Simulation summary

According to r²SCAN + spin-orbit coupling, Rb3VO3S (R3c) has a r2SCAN band gap with spin-orbit coupling of 3.56 eV.

According to r²SCAN + spin-orbit coupling, C₄H₈AgFN₈ (P1̄) has a r2SCAN band gap with spin-orbit coupling of 4.07 eV.

According to r²SCAN + spin-orbit coupling, Ba₃(PO₄)₂ (barium phosphate) (P2₁/c) has a r2SCAN band gap with spin-orbit coupling of 4.78 eV.

At the r²SCAN + spin-orbit coupling level, Cd₃MgRbSb₃ (Pmm2) shows a r2SCAN band gap with spin-orbit coupling of 0.11 eV.

According to r²SCAN + spin-orbit coupling, NaZn₃H₂As₃O₁₂ (C2/c) has a r2SCAN band gap with spin-orbit coupling of 3.25 eV.

At the r²SCAN + spin-orbit coupling level, C₃₆H₁₆F₁₀O₂ (P1̄) shows a r2SCAN band gap with spin-orbit coupling of 1.88 eV.

At the r²SCAN + spin-orbit coupling level, C₁₀H₁₄Cl₄N₄Zn (C2/c) shows a r2SCAN band gap with spin-orbit coupling of 3.22 eV.